trigonal Pt-Zn compound PtZn$_{2}$ [#164] by GGA-PBEsol => unit-cell volume (3 atoms) 43.00 Å³
BaCu3Ru4O12 [Im-3] by vdW-DF-C09 (remark: doubtful) => unit-cell volume 416.3 Å³, number of formula units Z 2
monoclinic NbSe$_{2}$Br$_{2}$ [#12] by PET-OMAD-S+D3(BJ) (machine-learned potential) (remark: doubtful: it relaxed to a cell whose proportions differ from the given one's by over 8%) => unit-cell volume (20 atoms) 458.0 Å³, volume per atom 22.90 Å³
trigonal MoW$_{2}$GeC$_{4}$ [#156] by GGA-PBEsol => unit-cell volume 99.23 Å³, number of formula units Z 1
trigonal lead zirconium oxide Pb$_{2}$ZrO$_{6}$ [#164] by r²SCAN => unit-cell volume 109.2 Å³, number of formula units Z 1, volume per atom 12.14 Å³
orthorhombic Sc$_{3}$Se$_{2}$S [#71] by r²SCAN => unit-cell volume 234.1 Å³, number of atoms in the cell 12
orthorhombic beryllium bromide BeBr$_{2}$ [#72] by vdW-DF-cx => unit-cell volume (12 atoms) 323.9 Å³
cubic copper chloride Cu$_{3}$Cl$_{4}$ [#215] by r²SCAN => unit-cell volume 146.4 Å³, number of formula units Z 1
tetragonal zinc beryllium telluride ZnBe$_{4}$Te$_{5}$ [#82] by HSE => unit-cell volume 470.6 Å³, number of atoms in the cell 20
monoclinic ZrSrGeO$_{5}$ [#15] by HSE => unit-cell volume 452.8 Å³, number of formula units Z 4, volume per atom 14.15 Å³
cubic Zr [#225] by GGA-PBEsol => unit-cell volume (4 atoms) 89.05 Å³
trigonal cobalt nickel oxide CoNi$_{5}$O$_{6}$ [#164] by GGA-PBEsol => unit-cell volume (12 atoms) 105.6 Å³
orthorhombic Mn-Ga compound Mn$_{3}$Ga$_{5}$ [#47] by r²SCAN => unit-cell volume (8 atoms) 117.6 Å³, volume per atom 14.70 Å³
wurtzite GaSb [#186] by r²SCAN => unit-cell volume (4 atoms) 115.3 Å³
orthorhombic barium strontium zirconium oxide BaSrZr$_{2}$O$_{6}$ [#44] by MACE-MPA-0 (machine-learned potential) => unit-cell volume 298.4 Å³, number of formula units Z 2
wolframite-type MoMnO$_{4}$ [#13] by r²SCAN+U => unit-cell volume 137.3 Å³, number of formula units Z 2
CaZrPb2O6 [P4mm] by LDA+U => unit-cell volume 145.2 Å³, number of formula units Z 1
Sc2RuNi [P4/mmm] by GGA-PBEsol => unit-cell volume 62.20 Å³, number of atoms in the cell 4, volume per atom 15.55 Å³
LaPO4 [P213] by r²SCAN => unit-cell volume (Z = 4) 326.6 Å³
WAuNi2 [I-4m2] by r²SCAN+rVV10 => unit-cell volume 105.4 Å³, number of formula units Z 2
Mg3SiO [Pm-3m] by HSE => unit-cell volume 72.96 Å³, number of formula units Z 1, volume per atom 14.59 Å³
monoclinic palladium gallium telluride PdGaTe$_{4}$ [#10] by r²SCAN+rVV10 => unit-cell volume (6 atoms) 152.2 Å³
tetragonal SnSi$_{2}$CO$_{8}$ [#115] by SevenNet-0 (machine-learned potential) => unit-cell volume 210.4 Å³, number of atoms in the cell 12, volume per atom 17.53 Å³
orthorhombic silver magnesium iron sulfide Ag$_{2}$MgFe$_{2}$S$_{5}$ [#36] by r²SCAN => unit-cell volume (Z = 4) 849.2 Å³